Computed values

## MgBe5As2Se3 [Imm2], bands: hse06, direction: fastest, kelvin: 300, field: 100, length: 50
ensemble Monte Carlo (on r²SCAN's valleys corrected by HSE06) results
μe along the field (Monte Carlo): 340 cm² V⁻¹ s⁻¹